{"compound": "Mg3Zr2Pt2", "space_group": "R-3m", "method": "r2SCAN", "density of states at the Fermi level with spin-orbit coupling [per eV per atom]": 0.43, "cohesive energy with SOC [eV atom⁻¹]": 4.54}
{"compound": "HoIr2", "space_group": "Fd-3m", "system": "(100) surface, ending in half a plane of Ho over 2 Ir", "method": "r2SCAN", "change in distance of the outermost Ho atoms from the slab midplane on relaxation [Å]": -0.22}
{"compound": "Ga7BN8", "space_group": "Cm", "system": "Tm on Ga's site, site 4b at 0.34 0.24 0.17, in the growth that favours it most", "method": "r2SCAN with HSE06 band edges", "remark": "further charges may be stable", "formation energy with the Fermi level at midgap [eV]": 1.54}
{"compound": "Sc3PtGa3", "space_group": "C2/m", "method": "r2SCAN", "imaginary part of the interband dielectric function at 3 eV": 10, "imaginary part of the interband dielectric function at 5 eV": 11}